Calculated properties

| Compound | Space group | Theory | Energy change on hydrogen adsorption using the HSE06 hybrid functional with Grimme's D4 dispersion [eV] |
|---|---|---|---|
| SrSn$_2$O$_3$(010) surface | Pcca, no. 54 | the study of adsorption in HSE06+D4 (starting from r2SCAN+rVV10's structures) | 0.89 |